Simulation summary

r2SCAN run on Ir2RuLa4 (C2/m, No. 12) finished: field gradient Vzz (Ru) = -8.94 ×10²¹ V/m², field gradient's asymmetry (Ru) = 0.66, quadrupole coupling size (Ru) = 99.5 MHz, highest NQR line (Ru) = 27.8 MHz